{"formula": "TbTeBr", "sg": "Pnma, No. 62", "xc": "a learned potential, quasi-harmonic to first order, at constant pressure, on a structure that the potential relaxed and DFT didn't", "molar heat capacity Cp at 300 K using a machine-learning force field [J/(mol K)]": 74.7}
{"formula": "ErSi", "sg": "Cmcm, No. 63", "xc": "PBEsol, quasi-harmonic to first order, at constant pressure", "PBEsol specific heat at constant pressure at 300 K [J/(mol K)]": 47.0}
{"formula": "TaPdPt₂", "sg": "I4/mmm, No. 139", "case": "temperature: 1000", "xc": "PET-OMAD, anharmonic (SCPH), on a structure that the potential relaxed and DFT didn't", "vibrational entropy at 1000 K from SCPH with a machine-learning potential [J/(mol K)]": 267.2, "dynamical stabilization temperature (SCPH, machine-learned potential) [K]": 0.0}
{"formula": "TaMo₂B₆", "sg": "R3̄m, No. 166", "xc": "PET-OMAD-S (machine-learned potential)", "mean linear expansion coefficient α at 300 K [ppm/°C]": 9.339, "Grüneisen constant γ at 300 K": 2.465, "isobaric heat capacity at 300 K [J/(mol K)]": 155.97, "S(298.15 K) [J/(mol K)]": 149.67}